{"compound": "MgInRhO4 (magnesium indium rhodium oxide)", "space_group": "P4122", "method": "GW (G0W0@r2SCAN)", "VBM quasiparticle weight Z": 0.73, "QP weight at the CBM": 0.80}